We ran r2SCAN+rVV10 on HgTe [No. 216] and found that its total solar absorptance of an opaque surface is 64 %, its luminous transmittance of a 10 nm thick film is 36 % and its mean imaginary part of the interband dielectric function from 800 to 2500 nm is 4.8.
We ran r2SCAN+rVV10 with HSE06 band edges on PtSeS/WTeSe bilayer (remark: this method failed a lab check: barrier for holes) and found that its band offset VBM(WTeSe) − VBM(PtSeS) is 1.238 eV.
We ran r²SCAN on Pt3Pb on an O-terminated diamond(001) substrate and found that its interface energy is -0.85 J/m2.
When Mg4Zn3In [No. 123] is calculated with r²SCAN, the mean imaginary part of the interband dielectric function from 800 to 2500 nm is 48.